{"compound": "As4Fe4NaSr", "space_group": "Cmmm, #65", "system": "(010) surface", "method": "DFT (r2SCAN)", "adsorption energy of the undissociated H2O molecule with the r²SCAN meta-GGA [eV]": -0.85}
{"compound": "B4CoMn3", "space_group": "Pm, #6", "system": "(012) surface", "method": "DFT (r2SCAN)", "adsorption energy of the undissociated H2O molecule with the r²SCAN meta-GGA [eV]": -0.69}